DFT results

DFT-r2SCAN run on Bi2Ba2KO7 in #107 finished: energy above the convex hull = 1 meV atom⁻¹, cohesive energy = 4.35 eV atom⁻¹, Fermi-level density of states = 0.11 per eV per atom, band value of the electronic specific heat coefficient = 3.0 mJ/(mol K²), calculated density = 6.90 g/cm³, SOC-corrected formation energy = -1.823 eV atom⁻¹
DFT-r2SCAN run on Pd4HfSc5 in #123 finished: energy above the convex hull = 38 meV atom⁻¹, cohesive energy = 5.00 eV atom⁻¹, Fermi-level density of states = 0.71 per eV per atom, band value of the electronic specific heat coefficient = 16.7 mJ/(mol K²), calculated density = 7.28 g/cm³, SOC-corrected formation energy = -0.704 eV atom⁻¹
DFT-r2SCAN run on La5Al2Ge2 in Cmce finished: energy above the convex hull = 66 meV atom⁻¹, cohesive energy = 4.49 eV atom⁻¹, Fermi-level density of states = 0.51 per eV per atom, band value of the electronic specific heat coefficient = 10.80 mJ/(mol K²), calculated density = 5.44 g/cm³
r2SCAN+rVV10 run on VBaTe3 in #36 finished: energy above the convex hull = 125 meV atom⁻¹, cohesive energy = 3.98 eV atom⁻¹, Fermi-level density of states = 0.30 per eV per atom, band value of the electronic specific heat coefficient = 3.60 mJ/(mol K²), calculated density = 6.14 g/cm³, SOC-corrected formation energy = -1.050 eV atom⁻¹
DFT-r2SCAN run on ZnCu4Pt5 in #123 finished: energy above the convex hull = 22 meV atom⁻¹, cohesive energy = 4.80 eV atom⁻¹, Fermi-level density of states = 0.55 per eV per atom, band value of the electronic specific heat coefficient = 12.9 mJ/(mol K²), calculated density = 15.81 g/cm³, SOC-corrected formation energy = -0.237 eV atom⁻¹
DFT-r2SCAN run on Pt8PdY3 in #160 finished: energy above the convex hull = 33 meV atom⁻¹, cohesive energy = 6.17 eV atom⁻¹, Fermi-level density of states = 0.76 per eV per atom, band value of the electronic specific heat coefficient = 21.6 mJ/(mol K²), calculated density = 14.75 g/cm³, SOC-corrected formation energy = -0.991 eV atom⁻¹
r2SCAN+rVV10 run on Sb3TeS6 in #11 finished: energy above the convex hull = 102 meV atom⁻¹, cohesive energy = 3.07 eV atom⁻¹, Fermi-level density of states = 0.05 per eV per atom, band value of the electronic specific heat coefficient = 1.1 mJ/(mol K²), calculated density = 4.29 g/cm³, SOC-corrected formation energy = -0.130 eV atom⁻¹
DFT-r2SCAN run on Cu2PtMn in #123 finished: energy above the convex hull = 59 meV atom⁻¹, cohesive energy = 4.50 eV atom⁻¹, Fermi-level density of states = 0.21 per eV per atom, band value of the electronic specific heat coefficient = 1.96 mJ/(mol K²), calculated density = 11.8 g/cm³, SOC-corrected formation energy = -0.309 eV atom⁻¹
DFT-r2SCAN run on Zn4Ni5Mn in #123 finished: energy above the convex hull = 16 meV atom⁻¹, cohesive energy = 3.49 eV atom⁻¹, Fermi-level density of states = 0.37 per eV per atom, band value of the electronic specific heat coefficient = 8.8 mJ/(mol K²), calculated density = 8.63 g/cm³
DFT-r2SCAN run on LaRh5Sb2 in Immm finished: energy above the convex hull = 73 meV atom⁻¹, cohesive energy = 5.07 eV atom⁻¹, Fermi-level density of states = 0.65 per eV per atom, band value of the electronic specific heat coefficient = 12.32 mJ/(mol K²), calculated density = 9.98 g/cm³, SOC-corrected formation energy = -0.538 eV atom⁻¹
r2SCAN+rVV10 run on Bi3In3La2 in #47 finished: energy above the convex hull = 24 meV atom⁻¹, cohesive energy = 3.64 eV atom⁻¹, Fermi-level density of states = 0.45 per eV per atom, band value of the electronic specific heat coefficient = 8.40 mJ/(mol K²), calculated density = 8.98 g/cm³, SOC-corrected formation energy = -0.637 eV atom⁻¹
DFT-r2SCAN run on KCaReH9 in Pnma finished: energy above the convex hull = 52 meV atom⁻¹, cohesive energy = 2.93 eV atom⁻¹, Fermi-level density of states = 0.12 per eV per atom, band value of the electronic specific heat coefficient = 3.5 mJ/(mol K²), calculated density = 3.86 g/cm³, SOC-corrected formation energy = -0.301 eV atom⁻¹